tetragonal IrNi2Cu (P4/mmm); optB88-vdW (remark: other calculations of this phase find no net moment); total spin moment: 1.44 μB/formula unit
tetragonal LiGdBr4 (I41/a); r²SCAN+rVV10; total magnetic moment: 7.00 μB per formula unit
PbCu2O3 (C2/c); r2SCAN; magnetic moment per formula unit: 0.00 μB
rhombohedral Sr2MnUO6 (R-3); r²SCAN+U; M_tot per f.u.: 5.0 μB
NpRu2Ge2 (I4/mmm); r2SCAN; magnetic moment per formula unit: 0.00 μB
tetragonal Fe9Co2Ni (P4/mmm); PBEsol+SOC (remark: another spin order may be lower); total magnetic moment per formula unit: 27.07 μB
orthorhombic LaPdCd2 (Cmcm); PBE; total magnetic moment: 0.00 μB/formula unit
Ru2NiPtO8 (Immm); HSE06 (remark: another spin order may be lower); total spin moment: 1.99 μB/formula unit